Computed values

L21 ZrCu₂Al by DFT (LDA) → conventional cell volume (16 atoms) 227.8 Å³
GeSiO4 (P63) by DFT-r2SCAN → conventional cell volume 197.5 Å³, number of formula units Z 2
orthorhombic AuAlO₂ (Pna2₁, #33) by OFR2 → conventional cell volume (16 atoms) 242.2 Å³, volume per atom 15.14 Å³
monoclinic HfO2 (P21/c) by DFT-HSE06 → conventional cell volume 138.7 Å³, number of formula units Z 4
PuCd3 (Pm-3m) by DFT (LDA) (remark: not the ground state) → conventional cell volume (Z = 1) 91.58 Å³, volume per atom 22.90 Å³
cubic Ba₂CePtO₆ (Fm-3m, #225) by DFT-r2SCAN → conventional cell volume (Z = 4) 600.4 Å³
Hf4Zr3TiS16 (P-3m1) by PBE+D3(BJ) → conventional cell volume 511.7 Å³, number of atoms in the cell 24
hexagonal Mo₃Ru₂Ni (P-6m2, #187) by DFT-PBEsol → conventional cell volume (Z = 1) 83.32 Å³
Si2ON2 (Cmc21) by DFT-r2SCAN → conventional cell volume (Z = 4) 236.8 Å³
tetragonal K₄BaP₂S (I4/mcm, #140) by DFT-r2SCAN → conventional cell volume 965.1 Å³, number of atoms in the cell 32
Ba2HfPdO6 (Fm-3m) by DFT (LDA) → conventional cell volume (Z = 4) 517.6 Å³, volume per atom 12.94 Å³
WMnFeGa (P4222) by AM05 → conventional cell volume 195.3 Å³, number of formula units Z 4, volume per atom 12.20 Å³
monoclinic KSeS₇ (Cm, #8) by DFT (LDA) → conventional cell volume (18 atoms) 443.2 Å³, volume per atom 24.62 Å³
tetragonal CoPt₅ (P4/mmm, #123) by DFT-PBEsol → conventional cell volume 85.95 Å³, number of atoms in the cell 6, volume per atom 14.33 Å³
trigonal Ga₂BSb₃ (P3m1, #156) by PET-MAD-S 1.6 (machine-learned potential) → conventional cell volume 150.5 Å³, number of atoms in the cell 6
hexagonal Ti₃Ir₂In₃ (P-62m, #189) by DFT-r2SCAN → conventional cell volume 141.3 Å³, number of atoms in the cell 8
trigonal Rh₃In₂Sn (P-3m1, #164) by DFT-r2SCAN → conventional cell volume 99.66 Å³, number of formula units Z 1
SrNiRuB2 (I-4m2) by DFT-r2SCAN → conventional cell volume (10 atoms) 150.5 Å³
Ag6GeSO8 (I41/amd) by DFT-PBEsol → conventional cell volume (Z = 4) 865.6 Å³, volume per atom 13.53 Å³
trigonal YSbSiO₆ (P312, #149) by DFT-HSE06 → conventional cell volume 103.6 Å³, number of atoms in the cell 9, volume per atom 11.51 Å³
FePt8 (I4/mmm) by DFT-PBEsol → conventional cell volume 264.9 Å³, number of atoms in the cell 18
tetragonal Ba₂Ca₂Bi₂S (I4/mmm, #139) by DFT-HSE06 → conventional cell volume (14 atoms) 510.6 Å³
trigonal Fe₃Rh₂Ga (P-3m1, #164) by DFT-PBE → conventional cell volume (Z = 1) 78.84 Å³
hexagonal TiMoN₂ (P-6m2, #187) by DFT-PBEsol → conventional cell volume 77.25 Å³, number of formula units Z 2